Calculated properties

We ran r²SCAN+rVV10 on ordered Mg0.75Hg0.25Se [Pmn2_1] and found that its Pugh's ductility index (B/G) is 3.30, its longitudinal acoustic velocity is 3.95 km/s, its v_t is 1.84 km/s, its average sound speed v_avg is 2.07 km/s, its characteristic Debye temperature Θ is 206 K and its κ_min is 0.47 W/m-K.
When Co3(AsO4)2 [P2_1/c] is calculated with r²SCAN+U, the Pugh's ductility index (B/G) is 2.35, the longitudinal acoustic velocity is 5.82 km/s, the v_t is 3.03 km/s, the average sound speed v_avg is 3.39 km/s, the characteristic Debye temperature Θ is 442 K and the κ_min is 1.3 W/m-K.
We ran r2SCAN meta-GGA on AgBi2RuO8 [Cmmm] (remark: metallic, and in good metals electrons carry most of the heat) and found that its Pugh's ductility index (B/G) is 2.69, its longitudinal acoustic velocity is 5.24 km/s, its v_t is 2.61 km/s, its average sound speed v_avg is 2.93 km/s, its characteristic Debye temperature Θ is 371 K and its κ_min is 1.1 W/m-K.
When NiCrTe4 [C2/m] is calculated with r²SCAN+rVV10 (remark: metallic, and in good metals electrons carry most of the heat), the Pugh's ductility index (B/G) is 3.00, the longitudinal acoustic velocity is 2.88 km/s, the v_t is 1.38 km/s, the average sound speed v_avg is 1.55 km/s, the characteristic Debye temperature Θ is 159 K and the κ_min is 0.37 W/m-K.
We ran r2SCAN meta-GGA on Y3IrAl3GeSi [P-6] (remark: metallic, and in good metals electrons carry most of the heat) and found that its Pugh's ductility index (B/G) is 1.36, its longitudinal acoustic velocity is 5.84 km/s, its v_t is 3.55 km/s, its average sound speed v_avg is 3.93 km/s, its characteristic Debye temperature Θ is 434 K and its κ_min is 0.99 W/m-K.
When La2Pd3Cu [Pmm2] is calculated with r2SCAN meta-GGA (remark: metallic, and in good metals electrons carry most of the heat), the Pugh's ductility index (B/G) is 5.31, the longitudinal acoustic velocity is 3.61 km/s, the v_t is 1.40 km/s, the average sound speed v_avg is 1.59 km/s, the characteristic Debye temperature Θ is 169 K and the κ_min is 0.45 W/m-K.
We ran r²SCAN+U on BaFe(CO3)2 [P-1] and found that its Pugh's ductility index (B/G) is 3.01, its longitudinal acoustic velocity is 5.09 km/s, its v_t is 2.44 km/s, its average sound speed v_avg is 2.75 km/s, its characteristic Debye temperature Θ is 351 K and its κ_min is 1.0 W/m-K.
We ran r2SCAN meta-GGA on Sr2Pt2Zn15 [R-3m] (remark: metallic, and in good metals electrons carry most of the heat) and found that its Pugh's ductility index (B/G) is 2.11, its longitudinal acoustic velocity is 4.01 km/s, its v_t is 2.16 km/s, its average sound speed v_avg is 2.42 km/s, its characteristic Debye temperature Θ is 283 K and its κ_min is 0.72 W/m-K.
We ran r2SCAN meta-GGA on Zr6MoZn [I4/mmm] (remark: metallic, and in good metals electrons carry most of the heat) and found that its Pugh's ductility index (B/G) is 2.34, its longitudinal acoustic velocity is 4.89 km/s, its v_t is 2.55 km/s, its average sound speed v_avg is 2.86 km/s, its characteristic Debye temperature Θ is 309 K and its κ_min is 0.73 W/m-K.
We ran r2SCAN meta-GGA on CrRh4Al3 [Pmmm] (remark: metallic, and in good metals electrons carry most of the heat) and found that its Pugh's ductility index (B/G) is 2.03, its longitudinal acoustic velocity is 6.38 km/s, its v_t is 3.48 km/s, its average sound speed v_avg is 3.88 km/s, its characteristic Debye temperature Θ is 487 K and its κ_min is 1.3 W/m-K.
We ran r²SCAN+rVV10 on Sc2Te3 [Immm] and found that its Pugh's ductility index (B/G) is 1.40, its longitudinal acoustic velocity is 3.83 km/s, its v_t is 2.32 km/s, its average sound speed v_avg is 2.56 km/s, its characteristic Debye temperature Θ is 245 K and its κ_min is 0.49 W/m-K.
When Sc3AlC4 [Immm] is calculated with r2SCAN meta-GGA (remark: metallic, and in good metals electrons carry most of the heat), the Pugh's ductility index (B/G) is 1.27, the longitudinal acoustic velocity is 9.69 km/s, the v_t is 6.01 km/s, the average sound speed v_avg is 6.63 km/s, the characteristic Debye temperature Θ is 873 K and the κ_min is 2.4 W/m-K.
We ran r2SCAN meta-GGA on Mg4PtAu [P4/mmm] (remark: metallic, and in good metals electrons carry most of the heat) and found that its Pugh's ductility index (B/G) is 3.21, its longitudinal acoustic velocity is 3.82 km/s, its v_t is 1.79 km/s, its average sound speed v_avg is 2.02 km/s, its characteristic Debye temperature Θ is 218 K and its κ_min is 0.54 W/m-K.
When HfVN [P4/nmm] is calculated with r2SCAN meta-GGA (remark: metallic, and in good metals electrons carry most of the heat), the Pugh's ductility index (B/G) is 1.57, the longitudinal acoustic velocity is 6.48 km/s, the v_t is 3.81 km/s, the average sound speed v_avg is 4.22 km/s, the characteristic Debye temperature Θ is 543 K and the κ_min is 1.5 W/m-K.
We ran r2SCAN meta-GGA on CuSeO4 [P2_1/m] and found that its Pugh's ductility index (B/G) is 2.04, its longitudinal acoustic velocity is 4.61 km/s, its v_t is 2.51 km/s, its average sound speed v_avg is 2.80 km/s, its characteristic Debye temperature Θ is 362 K and its κ_min is 1.0 W/m-K.
We ran r2SCAN meta-GGA on Ba3InAlSn2 [Imm2] (remark: metallic, and in good metals electrons carry most of the heat) and found that its Pugh's ductility index (B/G) is 1.55, its longitudinal acoustic velocity is 3.47 km/s, its v_t is 2.04 km/s, its average sound speed v_avg is 2.26 km/s, its characteristic Debye temperature Θ is 202 K and its κ_min is 0.38 W/m-K.
We ran r2SCAN meta-GGA on Mg5Rh6Si [Cmmm] (remark: metallic, and in good metals electrons carry most of the heat) and found that its Pugh's ductility index (B/G) is 1.83, its longitudinal acoustic velocity is 5.73 km/s, its v_t is 3.22 km/s, its average sound speed v_avg is 3.58 km/s, its characteristic Debye temperature Θ is 440 K and its κ_min is 1.2 W/m-K.
When Rh5GaAl2 [Pbam] is calculated with r2SCAN meta-GGA (remark: metallic, and in good metals electrons carry most of the heat), the Pugh's ductility index (B/G) is 2.20, the longitudinal acoustic velocity is 6.04 km/s, the v_t is 3.21 km/s, the average sound speed v_avg is 3.59 km/s, the characteristic Debye temperature Θ is 448 K and the κ_min is 1.2 W/m-K.
We ran r²SCAN+rVV10 on CuSb2F12 [P-1] and found that its Pugh's ductility index (B/G) is 1.77, its longitudinal acoustic velocity is 3.31 km/s, its v_t is 1.88 km/s, its average sound speed v_avg is 2.09 km/s, its characteristic Debye temperature Θ is 266 K and its κ_min is 0.72 W/m-K.
We ran r2SCAN meta-GGA on Li7Cu2N3 [R-3m] and found that its Pugh's ductility index (B/G) is 1.60, its longitudinal acoustic velocity is 6.82 km/s, its v_t is 3.98 km/s, its average sound speed v_avg is 4.42 km/s, its characteristic Debye temperature Θ is 597 K and its κ_min is 1.7 W/m-K.
We ran r2SCAN meta-GGA on SrRh6GeAs3 [P-6m2] (remark: metallic, and in good metals electrons carry most of the heat) and found that its Pugh's ductility index (B/G) is 2.51, its longitudinal acoustic velocity is 5.36 km/s, its v_t is 2.74 km/s, its average sound speed v_avg is 3.07 km/s, its characteristic Debye temperature Θ is 364 K and its κ_min is 0.96 W/m-K.
When KLiCrO4 [Pna2_1] is calculated with r2SCAN meta-GGA, the Pugh's ductility index (B/G) is 1.84, the longitudinal acoustic velocity is 4.52 km/s, the v_t is 2.54 km/s, the average sound speed v_avg is 2.82 km/s, the characteristic Debye temperature Θ is 343 K and the κ_min is 0.89 W/m-K.
We ran r2SCAN meta-GGA on Y3Zn4Al7 [C2/m] (remark: metallic, and in good metals electrons carry most of the heat) and found that its Pugh's ductility index (B/G) is 1.45, its longitudinal acoustic velocity is 5.96 km/s, its v_t is 3.57 km/s, its average sound speed v_avg is 3.95 km/s, its characteristic Debye temperature Θ is 446 K and its κ_min is 1.0 W/m-K.
We ran r²SCAN+U+rVV10 on CrOCl [Pmmn] and found that its Pugh's ductility index (B/G) is 1.40, its longitudinal acoustic velocity is 5.19 km/s, its v_t is 3.14 km/s, its average sound speed v_avg is 3.47 km/s, its characteristic Debye temperature Θ is 412 K and its κ_min is 1.0 W/m-K.